First-principles data

According to r²SCAN, YVGe (P4/nmm) has a modulus of hydrostatic compression of 101 GPa.